PtCuAu2 (R3m) by DFT (r2SCAN) => formation energy relative to the convex hull 51 meV atom⁻¹, cohesive energy (E<sub>coh</sub>) 4.15 eV/atom, D(E<sub>F</sub>) 0.36 per eV per atom, bare Sommerfeld coefficient 3.40 mJ/(mol K²), density 17.38 g/cm3, heat of formation with spin-orbit effects included -0.042 eV/atom
FeAl(BO<sub>3</sub>)<sub>2</sub> (No. 148) by r²SCAN+U => C<sub>V</sub> at 50 K 6 J/(mol K), C<sub>V</sub> at 100 K 35 J/(mol K), C<sub>V</sub> at 200 K 102 J/(mol K), C<sub>V</sub> at 298 K 146 J/(mol K), C<sub>V</sub> at 600 K 208 J/(mol K), C<sub>V</sub> at 1000 K 232 J/(mol K)
Y<sub>3</sub>Ni<sub>4</sub>Sn<sub>2</sub>Si<sub>2</sub> (No. 71) by DFT (r2SCAN) => formation energy relative to the convex hull 94 meV atom⁻¹, cohesive energy (E<sub>coh</sub>) 4.95 eV/atom, D(E<sub>F</sub>) 0.67 per eV per atom, bare Sommerfeld coefficient 17.5 mJ/(mol K²), density 6.72 g/cm3, heat of formation with spin-orbit effects included -0.690 eV/atom
ZnGa<sub>3</sub>Sn (No. 11) by DFT (r2SCAN) => formation energy relative to the convex hull 103 meV atom⁻¹, cohesive energy (E<sub>coh</sub>) 2.55 eV/atom, D(E<sub>F</sub>) 0.33 per eV per atom, bare Sommerfeld coefficient 3.95 mJ/(mol K²), density 6.55 g/cm3, heat of formation with spin-orbit effects included 0.103 eV/atom
PtPd (No. 187) by PET-OMAD-S (machine-learned potential) => lowest ω<sub>opt</sub>(Γ) (< 0 if imaginary) 59.63 cm⁻¹, isotropically averaged linear thermal expansion coefficient (TEC) at 300 K 11.81 ppm/°C, linear thermal expansivity normal to the c-axis at 300 K 15.69 ppm/°C, linear thermal expansion coefficient parallel to the c axis at 300 K 4.061 ppm/°C, mode-averaged Grüneisen parameter at T = 300 K 3.083, heat capacity at constant pressure (300 K) 49.68 J/(mol K)
ZnMoN<sub>2</sub> (No. 186) by DFT (r2SCAN) => vibrational entropy S<sub>vib</sub> at T = 50 K 3.6 J/(mol K), vibrational entropy S<sub>vib</sub> at T = 100 K 15.2 J/(mol K), vibrational entropy S<sub>vib</sub> at T = 200 K 42.4 J/(mol K), vibrational entropy S<sub>vib</sub> at T = 298 K 67.6 J/(mol K), vibrational entropy S<sub>vib</sub> at T = 600 K 125.2 J/(mol K), vibrational entropy S<sub>vib</sub> at T = 1000 K 173.2 J/(mol K)
YScZn<sub>4</sub> (No. 71) by DFT (r2SCAN) => formation energy relative to the convex hull 32 meV atom⁻¹, cohesive energy (E<sub>coh</sub>) 2.75 eV/atom, D(E<sub>F</sub>) 0.57 per eV per atom, bare Sommerfeld coefficient 8.04 mJ/(mol K²), density 5.90 g/cm3
Zn<sub>2</sub>SnTe<sub>4</sub> (No. 111) by r²SCAN+rVV10 => C<sub>V</sub> at 50 K 82.6 J/(mol K), C<sub>V</sub> at 100 K 135.1 J/(mol K), C<sub>V</sub> at 200 K 162.4 J/(mol K), C<sub>V</sub> at 298 K 169.4 J/(mol K), C<sub>V</sub> at 600 K 172.9 J/(mol K), C<sub>V</sub> at 1000 K 174.3 J/(mol K)
Ir5NiSe8 (F-43m) by PBEsol+DMFT => Sommerfeld coefficient γ 22.81 mJ/(mol K²)
Sc<sub>3</sub>TiCo<sub>4</sub> (No. 229) by PBEsol, quasi-harmonic to first order, at constant pressure, with the electrons' part, if any => PBEsol specific heat at constant pressure at 300 K 190.4 J/(mol K)
BaLaPd<sub>10</sub> (No. 47) by DFT (r2SCAN) => formation energy relative to the convex hull 0.0 meV atom⁻¹, cohesive energy (E<sub>coh</sub>) 4.40 eV/atom, D(E<sub>F</sub>) 0.96 per eV per atom, bare Sommerfeld coefficient 27.1 mJ/(mol K²), density 9.82 g/cm3
Sr<sub>4</sub>LaSe<sub>5</sub> (No. 139) by r²SCAN+rVV10 => formation energy relative to the convex hull 22 meV atom⁻¹, cohesive energy (E<sub>coh</sub>) 4.89 eV/atom, D(E<sub>F</sub>) 0.18 per eV per atom, bare Sommerfeld coefficient 4.3 mJ/(mol K²), density 4.94 g/cm3